Computed values

## C₆H₁₀N₆O₄ (P-1)
r²SCAN+rVV10 results
closest H–N contact distance: 1.01 Å
closest H–O contact distance: 1.05 Å
closest C–H contact distance: 1.09 Å
closest C–O contact distance: 1.22 Å
closest C–N contact distance: 1.32 Å

## LiBa4Pu3O12 (C2/m)
r²SCAN+U results
closest Pu–O contact distance: 2.01 Å
closest Li–O contact distance: 2.35 Å
closest Ba–O contact distance: 2.69 Å